Ti4O5 (I4/m) by G0W0 from HSE06 → spin-conserving E<sub>g</sub>^dir (G0W0/HSE06) 1.62 eV, exchange splitting of the conduction band minimum from G0W0 on top of HSE06 0.00 eV, G₀W₀(HSE06) fundamental gap 0.64 eV, VBM spin splitting (G0W0, HSE06 starting point) 0.00 eV